Calculated properties

According to GGA-PBE, HfSi2O6 [C2, no. 5] has a volume of the conventional unit cell of 291.6 Å³, a number of formula units Z of 2 and a volume per atom of 16.20 Å³.
According to r2SCAN+rVV10, SnGeSb2 [R-3m, no. 166] has a conventional cell volume (hexagonal axes, 12 atoms) of 312.5 Å³ and a volume per atom of 26.04 Å³.
According to r2SCAN meta-GGA, KLaRu2O6 [P4/mmm, no. 123] has a volume of the unit cell (10 atoms) of 122.5 Å³.
At the PET-OMAD-S (machine-learned potential) level, Al4PSb2As [Pmm2] shows a cell volume V of 201.1 Å³ and a number of atoms in the cell of 8.